Calculated properties

Ba2Ag3Ga4Al (P-4m2, #115)
functional: r2SCAN
orbital-resolved DOS at EF for Ba 5d (eV⁻¹ per Ba atom): 0.61
orbital-resolved DOS at EF for Ag 4d (eV⁻¹ per Ag atom): 0.075
orbital-resolved DOS at EF for Ga 4s (eV⁻¹ per Ga atom): 0.044
orbital-resolved DOS at EF for Ga 4p (eV⁻¹ per Ga atom): 0.68
orbital-resolved DOS at EF for Al 3p (eV⁻¹ per Al atom): 0.23

NpRh3Zn2 (P-3m1, #164)
functional: r2SCAN
DOS(EF): 0.48 per eV per atom

C16H15CdClN2O2S (P-1, #2)
functional: r²SCAN+rVV10
N 2p electron count per atom (filled states): 3.5
DOS-weighted average of E − E_VBM over occupied N 2p states: -5.12 eV
H 1s electron count per atom (filled states): 0.6
DOS-weighted average of E − E_VBM over occupied H 1s states: -5.98 eV
Cd 4d electron count per atom (filled states): 10
DOS-weighted average of E − E_VBM over occupied Cd 4d states: -7.56 eV

LiAg5Br8 (I-4)
functional: r²SCAN+rVV10
average net Bader charge per Li atom: 0.91 e
average net Bader charge per Ag atom: 0.59 e
average net Bader charge per Br atom: -0.48 e

BSBr (Pca21, #29), (0 1 0) surface, same facet, different termination
functional: r²SCAN+rVV10
surface energy: 0.31 J/m²

KMgAlAs2 (P2/m, #10), temperature: 300
functional: Boltzmann equation in r²SCAN
BTE-calculated mean phonon thermal conductivity κph at 300 K using the r²SCAN functional: 4.70 W/(m·K)
lowest directional κL at 300 K (r2SCAN): 2.02 W/(m·K)
lattice thermal conductivity anisotropy κ_max/κ_min at 300 K (r2SCAN): 3.4
mean relative phonon linewidth at 300 K (r2SCAN): 1.1 %
fractional contribution of intermode tunnelling to κph at T = 300 K from the phonon Boltzmann equation in r2SCAN: 2.51 %

AgAuAl2S4 (P3m1), 2 + 2 superlattice
functional: HSE06
CBM effective mass: 0.45 mₑ

Ga6AlAs7 (R3m, #160)
functional: r2SCAN
E_form: -0.48 eV atom⁻¹

non-crystalline In–O (40 at.% In and 60 at.% O), Ge atom occupying an In site (Ge_In)
functional: HSE06
remark: this method failed its lab check; a learned potential made the glass; only 2 of 6 sites gave a value
standard deviation of the thermodynamic transition level ε(+1/-1) with respect to the VBM, over sites: 0.41 eV

SmTbO2Br2 (P4mm, #99)
functional: r²SCAN+rVV10 shifted to the HSE06 gap
remark: 4f levels left out
direct-transition absorption onset at α = 1 × 10⁴ cm⁻¹: 6.10 eV
calculated absorption onset relative to the band gap: 0.56 eV
direct-transition absorption onset at α = 10 × 10⁴ cm⁻¹: 6.36 eV
direct absorption coefficient at 589 nm: 0.00 per μm
limiting efficiency of a 0.5-micrometre-thick solar cell based on the direct absorption spectrum: 0.0 %

ZnTiN2 (P3m1)
functional: r2SCAN
low-frequency dielectric constant: 201.0

cubic cobalt monosilicide (110)/fcc copper(110) interface, lattice match 4
functional: r²SCAN+rVV10
work of separation W_sep: 3.01 J/m²
shortest film–substrate distance: 2.15 Å
Φ(CoSi) − Φ(Cu): 0.559 eV